{"formula": "monoclinic Ge3S4Se2", "sg": "C2/m, #12", "xc": "r2SCAN+D3(BJ)", "unit cell volume [Å³]": 376.3, "number of formula units Z": 2}
{"formula": "orthorhombic AgInSn2", "sg": "Pmm2, #25", "xc": "HSE06", "remark": "doubtful: it relaxed to a cell whose proportions differ from the given one's by over 8%", "unit cell volume (Z = 1) [Å³]": 97.93}
{"formula": "Al5GaSe6", "sg": "Cm", "xc": "PET-OMat-S+D3(BJ) (machine-learned potential)", "unit cell volume [Å³]": 590.3, "number of atoms in the cell": 24, "volume per atom [Å³]": 24.60}
{"formula": "Ni7PdPt3", "sg": "P1", "xc": "r²SCAN", "unit cell volume (Z = 1) [Å³]": 136.9}
{"formula": "monoclinic CrZn2Al8", "sg": "C2/m, #12", "xc": "r²SCAN", "unit cell volume (Z = 2) [Å³]": 338.1, "volume per atom [Å³]": 15.37}
{"formula": "half-Heusler LuNiSb", "sg": "F-43m, #216", "xc": "PET-OMAD-S (machine-learned potential)", "unit cell volume (12 atoms) [Å³]": 238.6, "volume per atom [Å³]": 19.89}
{"formula": "monoclinic Zr6AlGa2N3", "sg": "C2/m, #12", "xc": "r²SCAN", "unit cell volume (Z = 2) [Å³]": 388.3}
{"formula": "orthorhombic CsVSe3", "sg": "C222_1, #20", "xc": "LDA", "unit cell volume (Z = 4) [Å³]": 507.8, "volume per atom [Å³]": 25.39}